Calculated properties

Task: estimate the r2SCAN+rVV10 with HSE06 band edges result for Al on Ge's site in alpha-GeSe [Pnma].
Answer: lattice reorganization energy λ (h⁺ capture, initial q = -1) 0.40 eV, mean phonon energy ħω for hole capture at q = -1 15 meV, crossing-point barrier for nonradiative multiphonon hole capture by the center in charge state -1 0.14 eV and spectral width of the emission at T = 300 K (h⁺ capture, initial q = -1) 0.34 eV

Task: estimate the PBEsol result for Zr2MoPd [Fm-3m].
Answer: volume per atom 18 Å³/atom